Calculated properties

| Formula | Symmetry | Case | Theory | E_vac − E_VBM [eV] |
|---|---|---|---|---|
| La3WO7 | P21/m | (12-1) surface, ending in O over O and O, from the bulk band edges | r2SCAN+U | 4.0 |
| Ca3CoIrO6(10-11) slab | R-3c | terminated by O over CaCo, from the bulk band edges | HSE | 4.6 |
| SrCuAs(10-12) slab | P63/mmc | terminated by CuAs over 2 Sr, from the bulk band edges | r²SCAN | 2.9 |
| Zn2Si2SbAs3(100) slab | C2 | terminated by a half-occupied layer of SbAs over ZnSi, from the bulk band edges | r²SCAN | 5.2 |
| CuNiO2 | C2/m | (10-1) surface | r2SCAN+U | 5.2 |
| Hg3BeS4(001) slab | I-42m | - | r²SCAN | 5.8 |
| SrNiO3(10-10) slab | P63mc | 9.3 Å thick film | HSE | 5.4 |
| MnSn4Te5(100) slab | I4 | terminated by SnTe over MnTe, from the bulk band edges | HSE | 4.3 |
| orthorhombic CaGe2O5(201) slab | - | terminated by O over O and CaGe2O2, from the bulk band edges | HSE | 7.8 |
| BeZnS2 | - | (010) film, ~7 Å thick ({110} of the parent cubic lattice), outermost S replaced by Se | GGA-PBEsol | 6.0 |
| Zn3BeTe4(102) slab | I-42m | terminated by Te over Zn3BeTe2, from the bulk band edges | HSE | 5.6 |
| PbC2O4·2H2O | Pnma | (011) surface, ending in H (out of OH) over O (out of OH) and H, from the bulk band edges | HSE | 6.5 |
| MgNb2S4(100) slab | Pnnm | terminated by 2 S over MgNb2, from the bulk band edges | HSE | 4.9 |
| Na3GaS3(10-2) slab | P21/c | terminated by Na over Na and 2 S, from the bulk band edges | r²SCAN | 4.6 |
| ZnGa2O4(011) slab | Imma | terminated by a half-occupied layer of Zn2Ga over O, from the bulk band edges | r²SCAN | 5.6 |
| CuAlMo2O8(10-1) slab | P-1 | - | r²SCAN | 6.8 |
| CsSnSe3(010) slab | P-1 | terminated by Cs over Se, from the bulk band edges | HSE | 5.0 |
| CuAu-ordered InGaP2(100) slab | P-4m2 | terminated by GaP over InP, from the bulk band edges | r²SCAN | 5.5 |
| RbGaCr2O8(11-2) slab | C2/m | terminated by O over O and 2 O, from the bulk band edges | HSE | 8.8 |
| Li16Ta2ON8(10-17) slab | R-3 | terminated by N (out of LiTaN2) over Li, a half-occupied layer of Li, a half-occupied layer of Li, N, LiTaN (out of LiTaN2) and 2 Li, from the bulk band edges | r²SCAN | 4.5 |
| langasite-type Sr3Ga3TaSi2O14(10-10) slab | - | terminated by O over Sr, from the bulk band edges | r²SCAN | 7.2 |
| Ruddlesden-Popper Sr3Fe2O6(101) slab | - | terminated by FeO over O, from the bulk band edges | r2SCAN+U | 4.7 |
| Cd2TeSe(11-20) slab | P3m1 | terminated by Cd2TeSe over Cd2TeSe, from the bulk band edges | HSE | 5.7 |
| alpha-CsHF2 | I4/mcm | (112) surface | r²SCAN | 7.3 |
| Li3Ba2NbN4(100) slab | C2/c | terminated by Li over Ba, from the bulk band edges | HSE | 3.0 |
| BaTi2O5(010) slab | C2/m | terminated by BaTi2O5 over BaTi2O5, from the bulk band edges | HSE | 6.1 |
| Sr2GeN2 | Cmce | (110) surface, 9.7 Å film | r2SCAN+rVV10 | 2.7 |
| CaYIr | - | (110) film, with a thickness of about 7 Å | GGA-PBEsol | 3.2 |
| TiTaO4 | I41md | (100) surface, ending in O over TiTaO2, from the bulk band edges | HSE | 6.0 |
| Zn2SeS(112) slab | P-4m2 | - | r²SCAN | 6.1 |
| C2H6CdO6(100) slab | P21/c | terminated by HO2 over C, from the bulk band edges | HSE | 8.3 |
| SrThBr6 | Pmma | sheet, 1L nanosheet | r2SCAN+D3(BJ) | 7.0 |